Within DFT-r2SCAN, tetragonal SrAu2F8 (space group I422) is found to have a volume of the unit cell (22 atoms) of 363.9 Å³ and a volume per atom of 16.54 Å³.
rhombohedral Zr3Co8Al (space group R3m) was studied in DFT-r2SCAN, where its cell volume V (hexagonal axes) equals 485.3 Å³ and its number of formula units Z equals 3.
Within DFT-r2SCAN, CuAu-ordered GaAlAs2 (space group P-4m2) is found to have a volume of the unit cell of 91.30 Å³ and a number of atoms in the cell of 4.
triclinic Pb15Tm8SnSb8O48 (space group P1) was studied in r2SCANh, where its conventional cell volume (Z = 1) equals 1124 Å³.